DFT results

At the DFT (r2SCAN) level, Sc$_2$Ir$_5$AlB$_2$ (Cmmm, orthorhombic) shows a formation energy of -0.75 eV per atom.
According to hybrid DFT (HSE06), RbLa(NH$_2$)$_4$ (C2/c, monoclinic) has a computed least direct gap of 4.00 eV and a computed band gap with spin-orbit coupling of 3.85 eV.